Computed values

1. TiAl2 [Cmcm]: PET-OMAD-S (machine-learned potential) bulk modulus B_0 98 GPa
2. FeNbO6Ra2 [I4/mmm, no. 139]: DFT (r2SCAN) largest atomic magnetic moment 3.80 μB, magnetization 0.00 T, energy of the lowest non-ferromagnetic order relative to the ferromagnetic state -117 meV per magnetic atom